First-principles data

bromellite (beryllium oxide), B–H complex (B_Be–Hᵢ) by DFT-HSE06 => metastable E(1-/2-) - E_VBM 7.06 eV, metastable E_CBM - E(1-/2-) 2.52 eV, metastable E(2-/3-) - E_VBM 8.74 eV, metastable E_CBM - E(2-/3-) 0.84 eV
gallium nitride, interstitial F by DFT-HSE06 (remark: F_i can rearrange into a lower defect) => metastable E(1+/0) - E_VBM 0.78 eV, metastable E_CBM - E(1+/0) 2.42 eV, metastable E(0/1-) - E_VBM 0.67 eV, metastable E_CBM - E(0/1-) 2.52 eV